We ran r²SCAN0, of the electrons alone, at long wavelengths on Ba35ZnO36 [P3m1] and found that its optical refractive index is 1.925 and its birefringence Δn is 0.027.
We ran r2SCAN meta-GGA on B3 beryllium sulphide and found that its optical refractive index is 2.222.